At the DFT (r2SCAN) level, amorphous Zr-Si-Ti alloy (31 at.% Si and 19 at.% Ti, balance Zr) (remark: a learned potential made the glass; this method failed its lab check) shows a total thermal conductivity (100 K) of 1.60 W/(m K), a total thermal conductivity (150 K) of 2.26 W/(m K), a total thermal conductivity (200 K) of 2.88 W/(m K), a total thermal conductivity (250 K) of 3.49 W/(m K), a total thermal conductivity (400 K) of 5.33 W/(m K) and a total thermal conductivity (500 K) of 6.58 W/(m K).

According to DFT (r2SCAN), amorphous W-B-Nb alloy (38 at.% B and 12 at.% Nb, balance W) (remark: a learned potential made the glass; this method failed its lab check) has a total thermal conductivity (600 K) of 9.23 W/(m K).

According to DFT (r2SCAN), amorphous Ni-Ta-Zr-P alloy (24 at.% Ta, 14 at.% Zr and 11 at.% P, balance Ni) (remark: a learned potential made the glass; this method failed its lab check) has a total thermal conductivity (100 K) of 1.69 W/(m K), a total thermal conductivity (150 K) of 2.39 W/(m K), a total thermal conductivity (200 K) of 3.06 W/(m K), a total thermal conductivity (250 K) of 3.72 W/(m K), a total thermal conductivity (400 K) of 5.71 W/(m K) and a total thermal conductivity (500 K) of 7.04 W/(m K).